Computed values

Within r2SCAN and r2SCAN+rVV10, BSeF (space group R3m, rhombohedral) is found to have a largest linear electro-optic coefficient of 2.05 pm/V, a maximum electro-optic figure of merit n³r of 17.8 pm/V and a maximum electro-optic figure of merit n³r/ε (ε along the field) of 3.31 pm/V. Within r2SCAN, TiAgIn2 (space group P4/mmm) is found to have a shear modulus of 39.2 GPa, a Young modulus of 103 GPa, a Poisson coefficient of 0.31, a mass density of 8.27 g cm⁻³, a bulk modulus of elasticity of 91.0 GPa and a Ranganathan–Ostoja-Starzewski anisotropy index of 0.56. Within r2SCAN, Zn₃TeSe₂ (space group Cc, monoclinic) is found to have a mass density of 5.42 g cm⁻³, an energy above the lowest-energy combination of other phases of 15 meV atom⁻¹ and a cohesive energy per atom of 2.70 eV per atom. Within HSE06 + SOC, valence-band holes in AgIn₅Te₈ (space group P4̄2m, tetragonal) is found to have a maximum power factor per unit relaxation time (PF/τ) at 300 K of 15 ×10¹⁰ W/(m K² s), a maximum power factor per unit relaxation time (PF/τ) at 600 K of 29 ×10¹⁰ W/(m K² s) and a maximum power factor per unit relaxation time (PF/τ) at 900 K of 37 ×10¹⁰ W/(m K² s).